Calculations on Ti17O24N6 in No. 5 with r2SCAN+U yield a bulk modulus of 179 GPa.

With r2SCAN+rVV10 with HSE06 band edges, we obtain for P-3m1 ZrSe2(0001) on Fd-3m Si(111), fit 2 a valence offset (film less substrate) of 0.141 eV and a conduction offset (film less substrate) of -0.129 eV.

With rVV10, we obtain for TiVS2Se2 in P-3m1 (on the lattice of HfVS2Se2) a mean distance to the nearest neighbour of 2.521 Å and a mean distance from the Ti site to its 6 nearest neighbours of 2.482 Å.

With r2SCAN meta-GGA, we obtain for CaPt4Zn4 in P42/nmc a reflectance (450 nm) of 51 %, a reflectance (550 nm) of 54 %, a reflectance (633 nm) of 54 % and a reflectance (650 nm) of 55 %.